Computed values

- (110)-oriented tetragonal TaPt₄ surface (space group No. 87), 13.3 Å thick film: DFT-r2SCAN vacuum work function 5.0 eV
- (100)-oriented monoclinic InTe₅ surface (space group No. 8), Te termination above Te and In: r²SCAN+rVV10 vacuum work function 4.2 eV
- (100)-oriented orthorhombic AgAu₃Zn₂ surface (space group No. 65), AgAu₃Zn₂ termination above AgAu₃Zn₂: DFT-r2SCAN vacuum work function 4.8 eV
- (111)-oriented CsCl-type FeRh surface, Fe termination above Rh: DFT-r2SCAN vacuum work function 4.0 eV
- (213̄0)-oriented hexagonal Zr₅Sn₃B surface (space group No. 193): DFT-r2SCAN vacuum work function 4.3 eV
- (110)-oriented cubic Ti₇WN₈ surface (space group No. 225), Ti₃WN₄ termination above Ti₄N₄: DFT-r2SCAN vacuum work function 3.4 eV
- (011̄2)-oriented trigonal Mn₂In₂Ge surface (space group No. 164): DFT-r2SCAN vacuum work function 4.2 eV
- (001)-oriented orthorhombic CrP surface (space group No. 62), P termination above Cr: DFT-r2SCAN vacuum work function 5.3 eV